First-principles data

Within r2SCAN, cubic F$_6$GeRb$_2$ is found to have a phonon cut-off frequency ν$_{max}$ of 632 cm-1, a maximum longitudinal phonon frequency at the Gamma point of 632 cm-1, an average phonon frequency ⟨ω⟩ of 258 cm-1, a Debye temperature Θ$_D$ based on the mean phonon frequency ⟨ω⟩ of 495 K, a largest phonon DOS gap of 105 cm-1 and a phonon zero-point energy E$_{ZP}$ of 48.0 meV per atom.

Within r2SCAN, SbO2F (Cc) is found to have a phonon cut-off frequency ν$_{max}$ of 918 cm-1, a maximum longitudinal phonon frequency at the Gamma point of 918 cm-1, an average phonon frequency ⟨ω⟩ of 370 cm-1, a Debye temperature Θ$_D$ based on the mean phonon frequency ⟨ω⟩ of 709 K, a largest phonon DOS gap of 239 cm-1 and a phonon zero-point energy E$_{ZP}$ of 68.7 meV per atom.